First-principles data

| crystal | functional | surface energy per unit area [J m⁻²] | surface-clearing potential [eV] | average surface stress [N/m] | distance from a phase boundary [eV] |
|---|---|---|---|---|---|
| P in Si(001) in the presence of Br (Δμ = −0.38 eV) | LDA | 0.618 | -1.11 | 0.284 | 0.73 |